Calculations on a (110) slab of TaCo4Al5 in P4/mmm (8.0 Å film) with GGA-PBEsol yield a work function of 4.73 eV.
Calculations on La3Ni3Ge in C2/m with r²SCAN yield a partial DOS of La 5d states at EF per eV and La atom of 0.98, a partial DOS of La 4f states at EF per eV and La atom of 0.10, a partial DOS of Ni 3d states at EF per eV and Ni atom of 0.50, a partial DOS of Ge 4s states at EF per eV and Ge atom of 0.041 and a partial DOS of Ge 4p states at EF per eV and Ge atom of 0.66.
Calculations on LuMoO4 in P-1 with r²SCAN yield an atomic volume of 12.6 Å3/atom.
With r²SCAN, we obtain for Ti5TaFe4 in P4/mmm an atomic volume of 13.7 Å3/atom.